Calculated properties

Within PBEsol, Nowotny–Juza LiZnAs is found to have a unit cell volume of 204.0 Å³, a number of atoms in the cell of 12 and a volume per atom of 17.00 Å³.
Bi₄Te₅ (space group P-3m1) was studied in HSE06+D3, where its unit cell volume (Z = 3) equals 876.4 Å³ and its volume per atom equals 32.46 Å³.
Ag₂BrCl (space group Cmmm) was studied in GFN1-xTB (tight binding) (remark: doubtful: it relaxed to a cell whose proportions differ from the given one's by over 8%), where its unit cell volume equals 491.1 Å³ and its number of formula units Z equals 4.
bcc Ca was studied in SevenNet-0 (machine-learned potential), where its unit cell volume equals 83.12 Å³, its number of atoms in the cell equals 2 and its volume per atom equals 41.56 Å³.
Within PBEsol, zircon DyVO₄ is found to have a unit cell volume of 315.8 Å³ and a number of atoms in the cell of 24.
Within PBEsol, Sr₂SnZrO₆ (space group Pmm2) is found to have a unit cell volume (10 atoms) of 137.9 Å³.
zinc-blende GaN (space group F-43m) was studied in r2SCAN, where its unit cell volume (Z = 4) equals 90.96 Å³.
Within PBEsol, LiPt₄Ni₂Pd₂ (space group Imm2) is found to have a unit cell volume (18 atoms) of 243.4 Å³ and a volume per atom of 13.52 Å³.
Within r2SCAN+D4, Rh₂VSn (space group I4/mmm) is found to have a unit cell volume of 120.6 Å³ and a number of formula units Z of 2.
Within MACE-MPA-0 (machine-learned potential), Pd3NiGe2Si2 (space group Pm) is found to have a unit cell volume (8 atoms) of 119.1 Å³.
Within PBEsol, SrSbBiO₆ (space group P312) is found to have a unit cell volume (Z = 1) of 137.6 Å³ and a volume per atom of 15.28 Å³.
GeWO₅ (space group Amm2) was studied in PBE, where its unit cell volume equals 179.6 Å³ and its number of atoms in the cell equals 14.
HfRhPtGa (space group I-4m2) was studied in r2SCAN, where its unit cell volume equals 125.6 Å³ and its number of atoms in the cell equals 8.
PtSi₅₃ (space group R3m) was studied in r2SCAN, where its unit cell volume (hexagonal axes, 162 atoms) equals 3263 Å³.
Within PBEsol, PtAg₃ (space group Cmmm) is found to have a unit cell volume (8 atoms) of 129.4 Å³.
Ti2IrNiSi2 (space group Pmn21) was studied in r2SCAN, where its unit cell volume (12 atoms) equals 165.6 Å³ and its volume per atom equals 13.80 Å³.
Pb3ZnSTe3 (space group R3m) was studied in PBEsol, where its unit cell volume (hexagonal axes) equals 683.7 Å³, its number of formula units Z equals 3 and its volume per atom equals 28.49 Å³.
Within PBEsol, WN (space group P63mc) is found to have a unit cell volume (Z = 2) of 46.17 Å³ and a volume per atom of 11.54 Å³.
Within r2SCAN+rVV10, Hf2N2S (space group P-3m1) is found to have a unit cell volume (5 atoms) of 70.60 Å³.
Within r2SCAN+U, TmCrO4 (space group I41/amd) is found to have a unit cell volume (24 atoms) of 303.6 Å³.
Sc₂VZnN (space group P4/mmm) was studied in PET-OMat-S (machine-learned potential), where its unit cell volume (Z = 1) equals 77.54 Å³.
Within r2SCAN, A15 Mo3Al (space group Pm-3n) is found to have a unit cell volume of 121.0 Å³ and a number of atoms in the cell of 8.
Within LDA, pyrite-type PbO2 (space group Pa-3) is found to have a unit cell volume of 151.6 Å³ and a number of formula units Z of 4.
Within HISS, Hf2WPd (space group Cmmm) is found to have a unit cell volume (Z = 2) of 145.9 Å³ and a volume per atom of 18.23 Å³.